Calculated properties

Zn0.625Cd0.375S0.9375Te0.0625/MgS on MgS(001) was studied in HSE06 + spin-orbit coupling, where its electron barrier from the first layer into the second equals 0.943 eV, its hole barrier from the first layer into the second equals 1.311 eV, its computed first layer's gap equals 2.285 eV and its computed second layer's gap equals 4.539 eV.